First-principles data

CdMg4O5 (space group I-4m2)
functional: PBEsol
lowest optical phonon at the zone centre (negative if imaginary): 76.19 cm⁻¹
mean electronic relative permittivity: 3.599
long-wavelength refractive index (mean over directions): 1.897
birefringence (extraordinary less ordinary index): -0.019